Calculations on La3SeS3 in R-3 with r2SCAN+rVV10 yield a width of the photon-energy range with hyperbolic dispersion of 0.00 eV and a mean ε2 over 800–2500 nm (interband only, no Drude term) of 4.4. Calculations on Te on the I site (Te_I) in ReI3 in No. 11 (4f (0.15, 0.59, 0.98), μ_i fixed by equilibrium with the decomposition products) with r2SCAN+rVV10 with HSE06 band edges yield an E_form at the VBM (q = +1) of 1.11 eV, an E_form at the VBM (q = 0) of 1.22 eV and an E_form at the VBM (q = -1) of 2.23 eV. Calculations on Mg4PdAg in P4/mmm with DFT (r2SCAN) yield a 400–700 nm absorption cross section per volume of a sphere in water in the small-particle limit of 15 μm²/μm³ and a 700–1350 nm absorption cross section per volume of a sphere in water in the small-particle limit of 4.3 μm²/μm³. Calculations on CaScO(AsO4) in C2/c with DFT (r2SCAN) yield a hole eff. mass (c direction) of 0.50 m₀ and an effective hole mass parallel to b of 28 m₀. With PBEsol+D3(BJ), we obtain for C14N2H6SeS in No. 1 (remark: doubtful: it includes the strain energy of another functional's geometry) an energy of mixing ΔE_mix (reference states: C7NH3S and C7NH3Se, both in space group P1) of 0.295 meV/atom. With PET-OMat-S (machine-learned potential), we obtain for ferroelectric LiNbO3 (+1.2% [0001] uniaxial strain) an energy relative to the unstrained structure of 0.796 meV/atom and a stress along the uniaxial loading direction (positive for tension) of 2.003 GPa. With DFT (r2SCAN), we obtain for GeIr2O5 in No. 2 an atomic volume of 10.6 A^3/atom. Calculations on the Bi–BeTe(001) interface with DFT (r2SCAN) yield an interfacial energy γ of 0.60 J m-2. With r2SCAN+SOC, we obtain for Fe4Co in No. 69 a local orbital moment on Co for spin quantisation along the a axis of 0.069 μ_B and an orbital moment μ_L of Co for b-axis magnetisation of 0.065 μ_B. Calculations on SrTe3 in No. 113 with DFT (r2SCAN) yield an elastic stiffness coefficient c13 of 13.48 GPa, an elastic stiffness coefficient c33 of 55.51 GPa, an elastic stiffness coefficient c44 of 16.04 GPa, a ν_H of 0.252, a longitudinal acoustic velocity (polycrystalline average) of 3.035 km/s and a transverse wave speed c_T in a polycrystalline solid of 1.747 km/s. With r2SCAN+U, we obtain for MgMn2O4 in No. 141 (600 K) a median free path of the heat carriers of 42 nm, a κ-weighted median phonon speed of 3.8 km/s and a median heat-carrier lifetime of 8.1 ps. Calculations on YCd2AsO6 in No. 146 (cell parameters taken from YCd2SbO6) with DFT (r2SCAN) yield an ε_s of 22.4. With r2SCAN+rVV10 with HSE06 band edges, we obtain for a Cd monovacancy (V_Cd) in CdZnSe2 in No. 31 (remark: further charges may be stable) an emission bandwidth at 300 K for electron capture by a center of charge -1 of 0.29 eV. Calculations on HfB2(0001) [P6/mmm] on GeSb2Te4(0001) [R-3m] with r2SCAN+rVV10 (remark: this method failed a lab check: work of separation) yield an ideal work of separation of 2.61 J m-2. With DFT (r2SCAN), we obtain for SrCaZnSi3 in No. 69 a V_zz at the Sr nucleus of 0.92 ×10²¹ V/m², an asymmetry parameter of the electric field gradient at Sr of 0.81, an abs(C_Q) for Sr of 6.80 MHz, a highest nuclear quadrupole resonance frequency of strontium of 1.07 MHz, a V_zz at the Ca nucleus of -0.71 ×10²¹ V/m² and an asymmetry parameter of the electric field gradient at Ca of 0.15. With DFT (r2SCAN), we obtain for HgZn2Te3 in Cc a density of 6.46 g/cc, a signed distance to the hull of all other phases (positive above) of 6 meV/atom and an E_coh per atom of 2.14 eV per atom. With hybrid DFT (HSE06), we obtain for Li6SbAs in No. 141 a theoretical direct gap E_g^dir of 1.50 eV, a theoretical SOC-corrected band gap of 1.25 eV, a density of 3.14 g/cc and a signed distance to the hull of all other phases (positive above) of 17 meV/atom. Calculations on Pt3Cu3Al2 in No. 47 with DFT (r2SCAN) yield a D(E_F) with spin-orbit interaction of 0.22 per eV per atom and a cohesive energy with SOC of 4.89 eV per atom. With DFT (r2SCAN), we obtain for Rb3TlCu2F9 in No. 164 an abs(m_spin) on Cu (SOC) of 0.70 μ_B. With r2SCAN+U, we obtain for the (100) NiNb2O6 surface in No. 136 (terminated by 3 O, with NiNb2 beneath) an E − E_VBM of occupied surface states of 0.29 eV and an isotropic part of the surface stress tensor (positive for tension) of -0.2 N/m. Calculations on Nb4CrSi3 in I4/mcm with DFT (r2SCAN) yield an elastic stiffness constant C11 of 355 GPa, an elastic stiffness constant C12 of 122 GPa, an elastic stiffness constant C13 of 92.3 GPa, an elastic stiffness constant C33 of 364 GPa, an elastic stiffness constant C44 of 90.6 GPa and an elastic stiffness constant C66 of 141 GPa. Calculations on Ga in No. 136 with DFT (r2SCAN) yield a ratio of the second-largest to the largest principal plasma energy of 0.82, a solar absorption efficiency of a flat surface of 16 %, a light transmittance τ_v of a layer of thickness 10 nm under daylight illumination of 15 %, a plasmonic quality factor −ε_1/ε_2 at 633 nm of 1.89, a R(633 nm) of 86 % and a reflectance difference between polarizations at 633 nm of 8 points. Calculations on neutral antisite Se on the S sublattice (Se_S) (next to 3 Ta) in HfTaS2Se2 in No. 156 (supercell of 24 atoms) with mBEEF yield a near-Fermi-level density of states (DOS, window half-width ≈ 0.4 eV) of 0.329 states/eV per atom. With r2SCAN+U, we obtain for Tl2CrF6 in No. 164 a CBM effective mass of 48.00 m₀. With DFT (r2SCAN), we obtain for Sc4PdGaAl2 in No. 166 a resistivity × MFP, worst axis of 21.6 ×10⁻¹⁶ Ω m². With r2SCAN with HSE06 band edges, we obtain for N on the O site (N_O) in Al4B6O15 in No. 146 (9b position, fractional coordinates 0.15, 0.12, 0.86, optimal growth conditions for forming the defect) (remark: further charges may be stable) an E_form at the VBM (q = 0) of 3.31 eV and an E_form at the VBM (q = -1) of 6.72 eV. Calculations on Ga on Zr's site in monoclinic ZrO2 in P21/c with DFT (r2SCAN) yield a (0/1-) level relative to the valence band maximum of 0.15 eV. Calculations on TiPo3O8 in No. 206 with hybrid DFT (HSE06) yield a magnetization M of 0.00 μB/atom. With DFT (r2SCAN), we obtain for SrBiBS4 in No. 11 an electron DOS mass m_de of 2.2 m₀, a conduction-band effective DOS at 300 K of 8.1e+19 cm^-3, an energy separation to the next conduction band of 0.12 eV, a hole effective mass m_h* of 1.1 m₀, a hole DOS effective mass of 1.5 m₀ and an effective density of states for holes at T = 300 K of 4.6e+19 cm^-3. Calculations on Zr2CuGa3 in No. 194 with DFT (r2SCAN) yield a Zr 4d orbital occupancy per atom of 3.1, a centre of gravity of the occupied Zr 4d states with respect to the Fermi energy of -1.86 eV, a Cu 3d orbital occupancy per atom of 9.7, a centre of gravity of the occupied Cu 3d states with respect to the Fermi energy of -3.50 eV, a Ga 4s orbital occupancy per atom of 1.0 and a centre of gravity of the occupied Ga 4s states with respect to the Fermi energy of -7.19 eV. With DFT (r2SCAN), we obtain for Sc8As3PSe4 in No. 166 a Fermi-level DOS projected onto Sc 3d orbitals (per eV per Sc atom) of 0.73, a Fermi-level DOS projected onto As 4s orbitals (per eV per As atom) of 0.003, a Fermi-level DOS projected onto As 4p orbitals (per eV per As atom) of 0.063, a Fermi-level DOS projected onto P 3p orbitals (per eV per P atom) of 0.048 and a Fermi-level DOS projected onto Se 4p orbitals (per eV per Se atom) of 0.071. With r2SCAN+rVV10, we obtain for AgCuIn2Se4 in No. 121 a mean Bader effective charge Q_B of Ag of 0.29 e, a mean Bader effective charge Q_B of Cu of 0.42 e, a mean Bader effective charge Q_B of In of 1.12 e and a mean Bader effective charge Q_B of Se of -0.74 e.